First-principles data

Formula & Space group & Theory & Result \\
\hline
BaTi$_2$F$_{10}$ (barium titanium fluoride) & C2/c, #15 & r²SCAN & rms displacement along one axis at 298 K (Ba) 0.102 Å; rms displacement along one axis at 298 K (Ti) 0.090 Å; rms displacement along one axis at 298 K (F) 0.133 Å \\
RbEuI$_3$ (rubidium europium iodide) & Cmcm, #63 & r2SCAN+rVV10 & rms displacement along one axis at 298 K (Rb) 0.194 Å; rms displacement along one axis at 298 K (Eu) 0.150 Å; rms displacement along one axis at 298 K (I) 0.176 Å \\